DFT results

crystal & symmetry & system & functional & remark & result & measured \\
\hline
EuNi6S8 & R-3, rhombohedral & - & r2SCAN meta-GGA & - & bulk modulus 64 GPa & - \\
Ti3Co4Al & P4/mmm & - & r2SCAN meta-GGA & - & volume 12.9 Å³ per atom & - \\
Na5NpO6 & C2/m, monoclinic & - & r²SCAN shifted to the HSE06 gap & - & onset of direct absorption at 1 per μm 3.31 eV; calculated onset above band gap 0.06 eV; onset of direct absorption at 10 per μm 4.40 eV; direct absorption at 589 nm 0.00 per μm; efficiency of an ideal solar cell 0.5 μm thick by direct absorption 1.7 % & - \\
Ba5Ga2Sb & I4/mcm, tetragonal & - & r2SCAN meta-GGA & - & states at Fermi level with spin-orbit coupling 0.44 per eV per atom & - \\
KNa2CuBr4 & Cmcm, orthorhombic & - & r²SCAN+rVV10 & - & energy above hull 22 meV/atom; cohesive energy 3.12 eV/atom; density 3.63 g/cm³ & - \\
NaTl3Pa2S6 & C2/m, monoclinic & - & r²SCAN+rVV10 & - & states at the Fermi level per eV per atom of its element (Tl 6s) 0.005; states at the Fermi level per eV per atom of its element (Tl 6p) 0.089; states at the Fermi level per eV per atom of its element (Pa 6d) 0.31; states at the Fermi level per eV per atom of its element (Pa 5f) 1.61; states at the Fermi level per eV per atom of its element (S 3p) 0.028 & - \\
CaBiCuS3 & P21/m & - & r2SCAN meta-GGA & - & rms displacement at 298 K (Cu, a) 0.145 Å; rms displacement at 298 K (Cu, b) 0.136 Å; rms displacement at 298 K (Cu, c) 0.132 Å; rms displacement at 298 K (S, a) 0.105 Å; rms displacement at 298 K (S, b) 0.097 Å; rms displacement at 298 K (S, c) 0.107 Å & - \\
Ti5V8 & R-3m, rhombohedral & - & r2SCAN meta-GGA & - & energy of formation 0.12 eV per atom & - \\
Sn5Ge38Se57 glass & - & - & r²SCAN+rVV10 & a learned potential made the glass & mean Born charge (Ge) 2.29 e; mean Born charge (Se) -1.81 e; mean Born charge (Sn) 3.18 e & - \\
Sr2Pd3In & R-3m, rhombohedral & - & r2SCAN meta-GGA & - & absorption of a small sphere in water (400 to 700 nm) 28 μm²/μm³; absorption of a small sphere in water (700 to 1350 nm) 4.9 μm²/μm³ & - \\
alpha-CV2 & - & - & vdW-DF-C09 & - & calculated band gap 0.00 eV & VC0.5 (alloy, orthorhombic, Pbcn): band gap 0 eV (a metal, no gap) \\
Cs4CaBr6 & R-3c & - & r²SCAN+rVV10 & - & energy above hull 2 meV/atom; cohesive energy 3.44 eV/atom; density 3.86 g/cm³ & - \\
Ba5Cu & Cm, monoclinic & - & r2SCAN meta-GGA & - & field gradient Vzz (Cu) 3.18 ×10²¹ V/m²; field gradient's asymmetry (Cu) 0.23; quadrupole coupling size (Cu) 16.9 MHz; highest NQR line (Cu) 8.53 MHz & - \\
Ag2AuGaF6 & C2/m, monoclinic & - & r2SCAN meta-GGA & - & electron density of states mass 1.1 m_e; effective density of conduction states at 300 K 3e+19 per cm³; distance to the next conduction band 3.57 eV; hole mass 3.6 m_e; hole density of states mass 6.7 m_e; effective density of valence states at 300 K 4.3e+20 per cm³ & - \\
langasite-type La3Ga5SnO14 & - & n-type conduction & HSE06+SOC & - & Seebeck coefficient at 300 K (doping 1e+18 per cm³) -378 μV/K; Seebeck coefficient at 300 K (doping 1e+19 per cm³) -190 μV/K; Seebeck coefficient at 300 K (doping 1e+20 per cm³) -58 μV/K & - \\
Cu3InS4 & I-42m, tetragonal & - & r²SCAN+rVV10 & - & width of the clear window above the lowest plasmon 0.54 eV; width of the hyperbolic range of photon energy 0.00 eV; chroma C* 20; lightness L* 31; redness a* 1; yellowness b* -20 & - \\
CdMoTeO6 & P-421m & holes & r²SCAN+SOC & - & Seebeck coefficient at 900 K (doping 1e+18 per cm³) 839 μV/K; Seebeck coefficient at 900 K (doping 1e+19 per cm³) 641 μV/K; Seebeck coefficient at 900 K (doping 1e+20 per cm³) 442 μV/K; Seebeck coefficient at 900 K (doping 1e+21 per cm³) 242 μV/K & - \\
SnPb5O8 & P-1, triclinic & - & LAK & - & onset of strong absorption (10 per μm) 3.131 eV; reflectance at 589 nm 17.63 %; refractive index at 589 nm 2.448; extinction coefficient at 589 nm 0.000; refractive index at 193 nm 1.567; extinction coefficient at 193 nm 1.418 & - \\
InAlS2Se & Cmc2_1, orthorhombic & nanosheet, 1 layer thick & SCAN+rVV10 & - & calculated band gap 2.56 eV & - \\
LiSrAlF6 & P-31c & - & r2SCAN meta-GGA & - & strongest infrared line 576 cm-1; strongest infrared line's intensity 689 km/mol; total infrared intensity 2608 km/mol; highest polar longitudinal frequency 709 cm-1 & - \\
wurtzite-stannite CZSiS & - & iodine at the sulfur position (site 2 of 3), 1/16 substitution & HSE06 hybrid DFT & - & substitution energy 2.89 eV & - \\
trithorium tetraphosphide (Th3P4) & I-43d, cubic & hole transport & r²SCAN+SOC & The undoped crystal's own electrons and holes change the coefficient by 10 μV/K or more up to 10¹⁹ per cm³ at 600 K and up to 10²⁰ at 900 K, and the second set's often at heavier doping and lower temperature too. Those values, of which some even have their sign reversed, hang on the gap, and on giving electrons and holes the same relaxation time. r2SCAN usually makes a gap too narrow. HSE06 gives these bands a gap of 0.55 eV & highest power factor over relaxation time (300 K) 23 ×10¹⁰ W/(m K² s); highest power factor over relaxation time (600 K) 56 ×10¹⁰ W/(m K² s); highest power factor over relaxation time (900 K) 80 ×10¹⁰ W/(m K² s) & - \\
S substituting for Ge or Si at the Si0.5Ge0.5/Si(001) heterointerface & - & 1.69×10¹⁴ cm⁻² & r2SCAN meta-GGA & the alloy is an ordered stand-in & segregation energy (from the interior of Si) -0.03 eV; segregation energy (from the interior of Si0.5Ge0.5) -0.04 eV; partition energy (inside Si0.5Ge0.5 less inside Si) 0.02 eV & - \\
Zn2TeSe & Cm, monoclinic & selenium-on-tellurium antisite, under growth conditions most conducive to the defect, on the 2a site at (0.68, 0, 0.54) & r²SCAN+rVV10 with HSE06 band edges & - & formation energy with Fermi level in mid gap 0.12 eV & - \\